Calculated properties

Q: What does r2SCAN+rVV10 give for Pd$_4$S$_5$ [C2/m, no. 12]?
A: The magnetic moment per formula unit is 0.00 μB.

Task: estimate the r2SCAN result for CaYPuO6 [P-31c].
Answer: net magnetic moment 1.00 μB per formula unit

Q: What does r2SCAN give for NbCu$_2$P$_2$ [P$\bar{3}$m1, no. 164]?
A: The magnetic moment is 0.00 μB per formula unit.

Q: What does r2SCAN give for TiNbC$_2$ [I4$_1$/amd, no. 141]?
A: The total spin moment is 0.00 μB per formula unit.